- TiF (R3̄m): r2SCAN+rVV10 volumetric mass density 4.27 g/cm3, E_coh 5.42 eV/atom, electronic density of states at the Fermi level N(E_F) 0.27 per eV per atom
- gamma-TeO₂ (P2₁2₁2₁), +2.25% [010]/[100] shear strain: HSE06 computed electronic band gap 4.22 eV; vs measured: unstrained TeO2 (amorphous): optical gap 3.79 eV (bulk glass)
- AgAlSnTe4 (I-4): r2SCAN + spin-orbit coupling (remark: The undoped crystal's own electrons and holes change the coefficient by 10 μV/K or more up to 10¹⁹ per cm³ at 900 K, and the second set's often at heavier doping and lower temperature too. Those values hang on the gap, and on giving electrons and holes the same relaxation time. r2SCAN usually makes a gap too narrow. HSE06 gives these bands a gap of 0.96 eV) S_undoped(300 K) 101 μV/K, S_undoped(600 K) -45 μV/K, S_undoped(900 K) -54 μV/K
- ordered PbBr₀.₅Cl₁.₅ (P3m1): r2SCAN+rVV10 shifted to the HSE06 gap direct absorption edge (α = 1 μm⁻¹) 4.12 eV, computed offset of the absorption onset above the band gap 0.50 eV, direct absorption edge (α = 10 μm⁻¹) 4.64 eV, optical absorption coefficient for vertical transitions at a wavelength of 589 nm 0.00 per μm, maximum theoretical PV efficiency for a 0.5-micrometer-thick absorber (direct absorption only) 0.2 %
- InNb (P2₁/m): r²SCAN electronic DOS at the Fermi energy 0.34 per eV per atom
- monoclinic TaON(100) with a eulytine-type Bi₄Ge₃O₁₂(100) overlayer: r2SCAN+rVV10 with HSE06 band edges valence band offset E_v(Bi₄Ge₃O₁₂) − E_v(TaON) -0.550 eV
- Ba2InTaO6 (Fm-3m), Co on Ta's site: r2SCAN with HSE06 band edges E_ZPL (hole capture, initial charge -3) 3.42 eV, lattice reorganization energy λ (h⁺ capture, initial q = -3) 0.77 eV, average phonon energy for hole capture in charge state -3 65 meV, lower-bound Huang-Rhys factor for capture of a hole by the defect with charge -3 11.8, luminescence band maximum for radiative capture of a hole by the defect with charge -3 2.65 eV
- PtIrCoFe (P4/mmm): r²SCAN volumetric mass density 15.63 g/cm3, E_hull (compound itself excluded from the hull) 36 meV per atom, E_coh 5.72 eV/atom, electronic density of states at the Fermi level N(E_F) 0.49 per eV per atom